Simulation summary

r²SCAN+rVV10 shifted to the HSE06 gap predicts that BeAl2Po4 (I-4) has a RI at 589 nm (polarization ⊥ c) of 3.54 and a refractive index nc at 589 nm of 3.55.

r²SCAN shifted to the HSE06 gap predicts that monoclinic LiNb₃O₈ (C2/c, #15) has an index of refraction along b at a wavelength of 589 nm of 2.23, a principal refractive index at 589 nm (axis inclined 43° to c) of 2.30 and an index of refraction at 44° to the a-axis for a wavelength of 589 nm of 2.40.

r²SCAN shifted to the HSE06 gap gives trigonal MgZn₂P₂ (P3̄m1, #164) a RI at 589 nm (polarization ⊥ c) of 3.55 and a refractive index nc at 589 nm of 3.59.